First-principles data

Compound  Space group  System  Method  Remark  Surface electron affinity [eV]  experiment
Pr2Mn3Sb4S12  P-1  (01-1) surface, ending in S over Sb, from the bulk band edges  r²SCAN  4f levels left out  3.95  -
rock-salt PbTe(210) surface  Fm-3m  top layer PbTe, then PbTe, from the bulk band edges  HSE  -  3.69  PbTe (Fm-3m): surface electron affinity 4.6 eV
Cu2HgSiS4(110) surface  Pmn2_1  top layer HgS, then CuS, from the bulk band edges  r²SCAN  -  4.25  -
InGaS2Se(010) surface  Cm  film thickness 5.7 Å  HSE  -  3.87  -